{"formula": "triclinic Bi2CuSbO4(TeO3)2", "sg": "P-1", "xc": "r2SCAN", "conventional cell volume (Z = 1) [Å³]": 234.9}